Simulation summary

Ga substituting for Ge at the interface between GeO2 and the Ge(111) substrate, 2D concentration of 1.79×10¹⁴ atoms per cm²
functional: r2SCAN meta-GGA
remark: includes band bending; an idealized interface; this method failed its lab check
upward shift of the GeO2 band edges relative to germanium caused by the dopant: 0.44 eV